Computed values

1. TiPtS2Se2 [Pm], neutral Li interstitial, 24-atom cell: r2SCAN+rVV10 maximum displacement of a host atom from its unrelaxed position 0.068 Å
2. orthorhombic K2MnSe2 [Ibam], neutral interstitial H atom, supercell size: 30 atoms: PBEsol (remark: not the ground state) maximum displacement of a host atom from its unrelaxed position 0.396 Å